First-principles data

| Compound | Space group | System | Functional | Result |
|---|---|---|---|---|
| Cs3O4F | I4/mmm, no. 139 | under 2 GPa pressure | PBEsol | calculated band gap 0.00 eV |
| 1:2 ordered perovskite barium magnesium tantalum oxide | - | Li at the Mg position | r²SCAN with HSE06 band edges | unpaired electrons (charge +2) 1; unpaired electrons (charge +1) 0.00; unpaired electrons (charge 0) 1; unpaired electrons (charge -1) 0.00 |
| Hf3Mo3AsP2 | P-62m, no. 189 | - | r2SCAN | volume 16.1 Å³ per atom |
| RhIr2Sn3 | Pmc21, no. 26 | - | r2SCAN | density 11.83 g/cm³; energy above competing phases 9 meV/atom; cohesive energy 5.24 eV/atom; states at Fermi level 0.20 per eV per atom |